Simulation summary

Hg2AsF6 (No. 12)
functional: r2SCAN+rVV10
small-sphere absorption in water over the 400–700 nm range: 36 μm²/μm³
small-sphere absorption in water over the 700–1350 nm range: 0.52 μm²/μm³

Pd4AuAs (C2/m)
functional: r²SCAN
small-sphere absorption in water over the 400–700 nm range: 18 μm²/μm³
small-sphere absorption in water over the 700–1350 nm range: 4.3 μm²/μm³

PdRuW (No. 63)
functional: r²SCAN
small-sphere absorption in water over the 400–700 nm range: 8.1 μm²/μm³
small-sphere absorption in water over the 700–1350 nm range: 2.9 μm²/μm³

Y3Te4 (No. 12)
functional: r2SCAN+rVV10
small-sphere absorption in water over the 400–700 nm range: 6.7 μm²/μm³
small-sphere absorption in water over the 700–1350 nm range: 11 μm²/μm³

InSn2S3 (Immm)
functional: r²SCAN
small-sphere absorption in water over the 400–700 nm range: 11 μm²/μm³
small-sphere absorption in water over the 700–1350 nm range: 5.2 μm²/μm³

CaAuGa3 (I4mm)
functional: r²SCAN
small-sphere absorption in water over the 400–700 nm range: 13 μm²/μm³
small-sphere absorption in water over the 700–1350 nm range: 6.2 μm²/μm³

Ba3Al2 (Cmmm)
functional: r²SCAN
small-sphere absorption in water over the 400–700 nm range: 31 μm²/μm³
small-sphere absorption in water over the 700–1350 nm range: 8.5 μm²/μm³

Sn4GaPd3Y2 (No. 115)
functional: r²SCAN
small-sphere absorption in water over the 400–700 nm range: 14 μm²/μm³
small-sphere absorption in water over the 700–1350 nm range: 5.4 μm²/μm³

Zn8AuNi2 (No. 12)
functional: r²SCAN
small-sphere absorption in water over the 400–700 nm range: 13 μm²/μm³
small-sphere absorption in water over the 700–1350 nm range: 4.0 μm²/μm³

TbRhIn5 (P4/mmm)
functional: r²SCAN
small-sphere absorption in water over the 400–700 nm range: 14 μm²/μm³
small-sphere absorption in water over the 700–1350 nm range: 5.0 μm²/μm³

Pt7Ca2SrB2 (No. 166)
functional: r²SCAN
small-sphere absorption in water over the 400–700 nm range: 20 μm²/μm³
small-sphere absorption in water over the 700–1350 nm range: 3.7 μm²/μm³

GaMgSc2 (No. 225)
functional: r²SCAN
small-sphere absorption in water over the 400–700 nm range: 17 μm²/μm³
small-sphere absorption in water over the 700–1350 nm range: 3.9 μm²/μm³

Au2Ag2Pd5 (No. 2)
functional: r²SCAN
small-sphere absorption in water over the 400–700 nm range: 19 μm²/μm³
small-sphere absorption in water over the 700–1350 nm range: 4.8 μm²/μm³

ZnIr2Ni (No. 8)
functional: r²SCAN
small-sphere absorption in water over the 400–700 nm range: 11 μm²/μm³
small-sphere absorption in water over the 700–1350 nm range: 3.3 μm²/μm³

Zn2AuNi3 (No. 123)
functional: r²SCAN
small-sphere absorption in water over the 400–700 nm range: 24 μm²/μm³
small-sphere absorption in water over the 700–1350 nm range: 4.8 μm²/μm³

Cu2CaGe (No. 194)
functional: r²SCAN
small-sphere absorption in water over the 400–700 nm range: 24 μm²/μm³
small-sphere absorption in water over the 700–1350 nm range: 5.8 μm²/μm³